Compound & Symmetry & Case & Functional & Largest Na–ligand distance in the first coordination shell [Å] & Lattice strain perpendicular to the (001) planes [%] \\
\hline
Na₂SiSe₃ & Cmc2₁, #36 & (001) in-plane biaxial strain of +0.5% & HSE06 & 3.161 & -0.255 \\